Computed values

With r²SCAN+rVV10, we obtain for InSbS3 (Pnma) a cell volume V (Z = 4) of 518.6 Å³.
Calculations on orthorhombic LiAsCr<sub>4</sub>O<sub>8</sub> (Imm2) with SevenNet-0 (machine-learned potential) (remark: doubtful) yield a cell volume V of 309.8 Å³ and a number of atoms in the cell of 28.
With HSE06, we obtain for trigonal CoAsO<sub>4</sub> (P3<sub>1</sub>21) a cell volume V of 268.2 Å³ and a number of atoms in the cell of 18.
Calculations on orthorhombic CsDyZnTe<sub>3</sub> (Cmcm) with PBE yield a cell volume V of 902.2 Å³ and a number of formula units Z of 4.
Calculations on tetragonal zirconium germanate (I-4m2) with PBEsol yield a cell volume V of 149.2 Å³, a number of formula units Z of 2 and a volume per atom of 12.43 Å³.
With PBEsol, we obtain for tetragonal Ag<sub>3</sub>Au<sub>2</sub>Zn (P4/mmm) a cell volume V (6 atoms) of 98.32 Å³.
Calculations on tetragonal Hf<sub>3</sub>Ru<sub>2</sub>Co (P4/mmm) with PET-OMat-S (machine-learned potential) yield a cell volume V (6 atoms) of 99.79 Å³.
With PBEsol, we obtain for rhombohedral Ga<sub>3</sub>Al<sub>2</sub>N<sub>4</sub>Sb (R3m) a cell volume V (hexagonal axes) of 412.8 Å³ and a number of formula units Z of 3.